Simulation summary

When trigonal NaMgGeSe3 in P-31m is calculated with r2SCAN+rVV10, the unit-cell volume is 286.1 Å³ and the number of atoms in the cell is 12. We ran DFT (LDA) on orthorhombic Hg2Pb2SSeTe2 in Cmm2 and found that its conventional cell volume is 551.0 Å³ and its number of formula units Z is 2. We ran DFT-PBEsol on InAl3N3P in Amm2 and found that its unit cell volume (16 atoms) is 218.8 Å³. When Ca2Zn3STe4 in R3m is calculated with DFT-PBEsol, the unit cell volume (hexagonal axes, Z = 3) is 924.2 Å³ and the volume per atom is 30.81 Å³. We ran SevenNet-0 (machine-learned potential) on Cr2Al3 in P4132 and found that its unit cell volume is 280.6 Å³ and its number of formula units Z is 4. We ran DFT-PBEsol on chalcopyrite CuGaTe2 in I-42d and found that its unit-cell volume (16 atoms) is 428.2 Å³ and its volume per atom is 26.76 Å³. When tetragonal Ga4SnSb2S in I-42m is calculated with r2SCAN+rVV10, the unit cell volume (16 atoms) is 424.3 Å³. When Au4Zr2Se3S3 in Cm is calculated with DFT-r2SCAN, the cell volume V is 607.7 Å³ and the number of formula units Z is 2. When rhombohedral Cu3MnF6 in R-3 is calculated with PBE+U, the volume of the conventional unit cell (hexagonal axes) is 786.0 Å³ and the number of formula units Z is 6. When Ti2NbGeSi5 in C2 is calculated with DFT-HSE06, the cell volume is 258.1 Å³ and the number of atoms in the cell is 18. We ran PET-MAD-S 1.6 (machine-learned potential) on tetragonal Mg4Pd5Au in P4/mmm and found that its cell volume V is 158.2 Å³, its number of formula units Z is 1 and its volume per atom is 15.82 Å³. When tetragonal ZrNbRu2 in P4/mmm is calculated with r2SCAN+SOC, the volume of the conventional unit cell is 66.03 Å³ and the number of atoms in the cell is 4.